Calculated properties

At the r2SCAN level, strontium pyroniobate (Sr₂Nb₂O₇) (C2/m, no. 12) shows an electron effective mass m* of 2.80 m_e.
At the r2SCAN+rVV10 level, MgInSb (Pnma) shows an electron effective mass m* of 0.21 m_e.